Simulation summary

| Formula | Symmetry | Method | Cell volume V [Å³] | Number of formula units Z |
|---|---|---|---|---|
| Zn2AsBr | P3m1, trigonal | PET-MAD-S 1.6 (machine-learned potential) | 102.7 | 1 |